Calculations on SnCs2Br3Cl3 [Fmm2, orthorhombic] with rSCAN yield a unit-cell volume of 1233 Å³ and a number of atoms in the cell of 36.
Calculations on Na2Mg2AsBi [P4mm, tetragonal] with HSE06 yield a unit-cell volume of 154.8 Å³ and a number of formula units Z of 1.
With r2SCAN, we obtain for Rh4CaCsGe4 [P4/mmm, tetragonal] a conventional cell volume (Z = 1) of 215.0 Å³.
With r2SCAN, we obtain for Li3Ho2BiSe6 [C2/m] a volume of the conventional unit cell of 561.1 Å³ and a number of atoms in the cell of 24.
With r2SCAN, we obtain for Rb2TiF6 [P-3m1] a conventional cell volume (9 atoms) of 143.4 Å³ and a volume per atom of 15.93 Å³.
Calculations on RhIrSrB2 [I-4m2, tetragonal] with r2SCAN+rVV10 yield a unit cell volume (10 atoms) of 159.5 Å³.
With r2SCANh, we obtain for CuNiO5S [C2/c, monoclinic] a cell volume (Z = 4) of 344.0 Å³.
Calculations on AgMnP2O8 [C2/m, monoclinic] with r2SCAN+U yield a cell volume V (Z = 2) of 277.0 Å³.
Calculations on Ru2CoHf3B3 [Amm2, orthorhombic] with MACE-MPA-0 (machine-learned potential) yield a unit cell volume (18 atoms) of 228.3 Å³.
Calculations on HgCd3STe3 [P3m1, trigonal] with PBEsol yield a unit cell volume of 254.1 Å³ and a number of formula units Z of 1.
Calculations on Ge6SSe3Te2 [Cm, monoclinic] with MACE-MPA-0 (machine-learned potential) yield a unit cell volume of 595.5 Å³ and a number of atoms in the cell of 24.
With r2SCAN, we obtain for LaY2Ir7B2 [R-3m] a cell volume V (hexagonal axes, Z = 3) of 576.0 Å³.
With r2SCAN, we obtain for GaB4P4Sb [Imm2, orthorhombic] a unit cell volume (20 atoms) of 288.0 Å³.
With r2SCAN+U+rVV10, we obtain for Cu3Te2O6Br2 [C2/m, monoclinic] a unit-cell volume (26 atoms) of 450.3 Å³.
Calculations on Zr3SSe5 [Cm, monoclinic] with r2SCAN+D3(BJ) yield a volume of the unit cell of 451.9 Å³ and a number of atoms in the cell of 18.
Calculations on AlInZrHf [P4mm, tetragonal] with PBEsol yield a cell volume of 79.03 Å³ and a number of formula units Z of 1.
With PBEsol, we obtain for Al4AsSb3 [Pmm2, orthorhombic] a unit cell volume (8 atoms) of 219.8 Å³ and a volume per atom of 27.48 Å³.
Calculations on In5Zn2Hf4 [P2/m, monoclinic] with r2SCAN yield a unit cell volume of 224.0 Å³ and a number of formula units Z of 1.
Calculations on CoMoV3Ti3 [R-3, rhombohedral] with r2SCAN+rVV10 yield a volume of the unit cell (hexagonal axes) of 682.0 Å³, a number of atoms in the cell of 48 and a volume per atom of 14.21 Å³.
Calculations on 2H-ZnS with Stillinger-Weber (force field) yield a volume of the unit cell of 78.99 Å³, a number of atoms in the cell of 4 and a volume per atom of 19.75 Å³.
With r2SCANh, we obtain for Cu [Fm-3m, cubic] a unit cell volume (4 atoms) of 46.00 Å³.
With r2SCAN, we obtain for AuCaSrLi [F-43m, cubic] a cell volume of 442.4 Å³ and a number of atoms in the cell of 16.
With PBEsol, we obtain for NbWAl6 [P4/mmm] a unit cell volume of 122.1 Å³, a number of formula units Z of 1 and a volume per atom of 15.26 Å³.
Calculations on CuAg4 [I4/mmm, tetragonal] with BEEF-vdW yield a unit-cell volume (10 atoms) of 173.6 Å³.
With r2SCAN+rVV10, we obtain for Au3Nb [P4/mmm, tetragonal] a cell volume V (Z = 1) of 68.92 Å³.
Calculations on Pb6GeSi5 [P3m1, trigonal] with PBEsol yield a cell volume V (Z = 1) of 354.8 Å³ and a volume per atom of 29.56 Å³.
Calculations on PuICl6 [C2/m, monoclinic] with r2SCAN+rVV10 yield a volume of the unit cell of 1145 Å³, a number of formula units Z of 4 and a volume per atom of 35.78 Å³.
With rVV10, we obtain for C6H12N2S4Sn [C2/c, monoclinic] a unit-cell volume of 1205 Å³ and a number of formula units Z of 4.
With vdW-DF-C09, we obtain for AgNaO2 [C2/m, monoclinic] a volume of the conventional unit cell (8 atoms) of 102.0 Å³.
With rigid-ion Morse (force field), we obtain for Zn3MgO4 [Cm, monoclinic] a unit-cell volume (32 atoms) of 375.6 Å³.
With MACE-MPA-0 (machine-learned potential), we obtain for bcc Fe a cell volume V of 23.81 Å³ and a number of atoms in the cell of 2.
With PBEsol, we obtain for Ge2Si3 [Imma, orthorhombic] a unit cell volume of 420.3 Å³ and a number of formula units Z of 4.